Calculated properties

At the r2SCAN level, PdNiSrAs2 (P4/nmm) shows an E_form of -0.73 eV per atom.

When MgGeO3 (phase not stated) is measured, the formation enthalpy is -1208.3 kJ/mol, or -2.5046 eV/atom (298 K). According to RPA@r2SCAN, post-perovskite magnesium metagermanate (Cmcm) has an E_form of -2.28 eV per atom.

At the fully quasi-harmonic phonons in HSE06 (with r2SCAN's k-mesh correction) level, Zn3ScAlO6 (R3m) shows a directionally averaged coefficient of linear thermal expansion at room temperature from HSE06 within the full quasiharmonic approximation of 5.7 ppm/K.

At the r2SCAN+rVV10 level, IrNaRb2Cl6 (P-3m1) shows an atomic volume of 26.9 Å3/atom.

According to r2SCAN+U, NiMg2SbO6 (P2_1/m) has a bulk-to-shear modulus ratio of 2.11, a vl of 7.06 km s⁻¹, a shear wave velocity of 3.81 km s⁻¹, an average sound velocity of 4.25 km s⁻¹, a T_Debye of 585 K and a minimum lattice contribution to the thermal conductivity of 1.7 W/mK.

According to r2SCAN+rVV10, KBr·H2O (Pmma) has an abs(CQ) for O of 8.80 MHz, an O NQR frequency ν_NQR (highest line) of 2.40 MHz, a Vzz(H) of 3.80 ×10²¹ V/m², an EFG asymmetry parameter η at the H site of 0.12, an abs(CQ) for H of 0.263 MHz and a H NQR frequency ν_NQR (highest line) of 0.205 MHz.

According to r2SCAN, RhAgGeS4 (Imma) (at T = 600 K) has a lattice contribution to the thermal conductivity along a within one grain of size 100 nm of 1.7 W/mK, an intragrain lattice thermal conductivity along b for a grain size of 100 nm of 1.9 W/mK and a lattice thermal conductivity along the c axis within a single 100 nm grain of 1.6 W/mK.

In experiments on the interface of HfO2 with ZnO, the conduction band offset is 2.29 eV (HfO2's edge is the higher). According to r2SCAN+rVV10 with HSE06 band edges, the ZnO(10-10)/cubic HfO2(111) heterojunction has a valence band lineup (ZnO measured from HfO2) of 0.335 eV and a conduction band lineup (ZnO measured from HfO2) of -2.58 eV.

At the PBEsol+DMFT level, 3R-copper(I) aluminate shows a computed E_gap of 3.93 eV.

According to r2SCAN, Pt2PdCa6 (Immm) has a total DOS at the Fermi energy calculated with SOC of 0.26 per eV per atom.

According to r2SCAN, neutral Mg on the Te site (site 4 of 4) in Zn5Mg2Te7 (Imm2) (simulation box of 28 atoms) has a computed maximum gap around the Fermi energy of 1.034 eV and a computed gap between the highest occupied and lowest unoccupied levels of 1.034 eV.

At the MACE-MPA-0+D3(BJ) (machine-learned potential) level, AlGa2In2As2Sb3 (Cm) shows an E_form of -0.14 eV per atom.

At the HSE06 level, ZrSc3K3S8 (R-3m) shows a computed direct band gap of 2.45 eV and a computed SOC-corrected band gap of 2.41 eV.

At the r2SCAN level, TiW5 (Cmmm) shows a total DOS at the Fermi energy calculated with SOC of 0.47 per eV per atom and a binding energy per atom relative to free atoms (SOC included) of 7.14 eV per atom.

According to r2SCAN, Y3FeAl3Sn2 (P-62m) has a volume dependence of the magnetic moment, ∂ln m/∂ln V of 1.02 and a bulk modulus B of 77.0 GPa.

According to r2SCAN+rVV10, Rh2Ba8N (C2/m) has a product of resistivity and electron mean free path along the least favourable axis of 76.9 ×10⁻¹⁶ Ω m² and a degree of spin polarization of the current of -10 %.